DFT results

When intermetallic Sr3Ga4Sn2 [C2/m] is calculated with r2SCAN, the ρλ product along the least favorable axis is 51.3 ×10⁻¹⁶ Ω m².
We ran r2SCAN on WC-type BRu and found that its ρλ product along the least favorable axis is 24.8 ×10⁻¹⁶ Ω m².
When intermetallic V3Co4Ga [P4/mmm] is calculated with r2SCAN, the ρλ product along the least favorable axis is 37.8 ×10⁻¹⁶ Ω m² and the degree of transport spin polarisation is 95 %.
We ran r2SCAN+rVV10 on CoPd2Se6 (cobalt palladium selenide) [C2/m] and found that its ρλ product along the least favorable axis is 76.5 ×10⁻¹⁶ Ω m².
When intermetallic In11Sn [P6/mmm] is calculated with r2SCAN, the ρλ product along the least favorable axis is 10.1 ×10⁻¹⁶ Ω m².
We ran r2SCAN on intermetallic Pd4AgSn [C2/m] and found that its ρλ product along the least favorable axis is 12.3 ×10⁻¹⁶ Ω m².
We ran r2SCAN on SrZnGe (strontium zinc germanide) [P63/mmc] and found that its ρλ product along the least favorable axis is 81.0 ×10⁻¹⁶ Ω m².
When ordered YGa4.5Al0.5 [P4/mmm] is calculated with r2SCAN, the ρλ product along the least favorable axis is 14.0 ×10⁻¹⁶ Ω m².
When Y5Sc3Se8 [R-3m] is calculated with r2SCAN, the ρλ product along the least favorable axis is 12.1 ×10⁻¹⁶ Ω m².
When LaYS2 (lanthanum yttrium sulfide) [R-3m] is calculated with r2SCAN, the ρλ product along the least favorable axis is 13.3 ×10⁻¹⁶ Ω m².
When LaMgPt [P21/m] is calculated with r2SCAN, the ρλ product along the least favorable axis is 40.6 ×10⁻¹⁶ Ω m².
When BaMg2Si2 (barium magnesium silicide) [P4/nmm] is calculated with r2SCAN, the ρλ product along the least favorable axis is 463 ×10⁻¹⁶ Ω m².
We ran r2SCAN on intermetallic RuPt5 [P4/mmm] and found that its ρλ product along the least favorable axis is 8.28 ×10⁻¹⁶ Ω m².
When Y2ZnSi [P21/m] is calculated with r2SCAN, the ρλ product along the least favorable axis is 33.5 ×10⁻¹⁶ Ω m² and the degree of transport spin polarisation is 29 %.
We ran r2SCAN on Ba4Au3S (barium gold sulfide) [Pm] and found that its ρλ product along the least favorable axis is 170 ×10⁻¹⁶ Ω m².
When intermetallic Ti6CoSn2 [P-62m] is calculated with r2SCAN, the ρλ product along the least favorable axis is 83.8 ×10⁻¹⁶ Ω m².